Computed values

At the r²SCAN level, Ru₅V₂ScB₂ in No. 65 shows a unit-cell volume (Z = 4) of 501.2 Å³.